Calculated properties

Crystal; Space group; Method; Result
ZrB4; P4/mbm; DFT-r2SCAN; "cell volume V 187.2 Å³; number of formula units Z 4"
CdHgSeTe; R3m; Stillinger-Weber (force field); "conventional cell volume (hexagonal axes) 370.7 Å³; number of formula units Z 3"
Ag2 Ga1 In1 Te4; Ama2, orthorhombic; DFT-PBE; "volume of the unit cell 1077 Å³; number of atoms in the cell 32"
B3 N2 P1; I-4m2, tetragonal; DFT-PBEsol; "unit-cell volume (Z = 2) 91.21 Å³; volume per atom 7.601 Å³"
B1 AgF; -; r2SCANh; unit-cell volume (8 atoms) 119.2 Å³
Ni1 Ti1; Pnma, orthorhombic; vdW-DF-cx; conventional cell volume (8 atoms) 105.2 Å³
Bi1 Sb1 Ti2 Zr2; Cmcm, orthorhombic; DFT-r2SCAN; "cell volume V 519.3 Å³; number of formula units Z 4"
As1 P7 S12; P1, triclinic; rVV10; "cell volume 462.8 Å³; number of formula units Z 1; volume per atom 23.14 Å³"
Mo1 N2 Ti3; Imm2, orthorhombic; PET-MAD-S 1.6 (machine-learned potential); cell volume V (12 atoms) 147.4 Å³
Pb2MgSTeSe; Cm; DFT-r2SCAN; unit cell volume (24 atoms) 665.7 Å³
Cu2InBSe4; I-42m; DFT-r2SCAN; "unit cell volume 326.2 Å³; number of formula units Z 2; volume per atom 20.39 Å³"
As1 Bi1 P1 Sb1 Sc4; P2/m, monoclinic; DFT-r2SCAN; "unit-cell volume (Z = 1) 184.4 Å³; volume per atom 23.04 Å³"
Ag2BiAsSnS6; P312; DFT (LDA); volume of the unit cell (Z = 1) 226.3 Å³
CoPt2NiSi4; Pm; DFT-PBEsol; "volume of the conventional unit cell 105.5 Å³; number of atoms in the cell 8"
Al1 Ge2 N10 Sc2 Ti4; P-3m1, trigonal; DFT-r2SCAN; "unit cell volume (19 atoms) 198.4 Å³; volume per atom 10.44 Å³"
Br2 P4 S3; Cm, monoclinic; r2SCAN+D4; "unit cell volume (Z = 2) 559.8 Å³; volume per atom 31.10 Å³"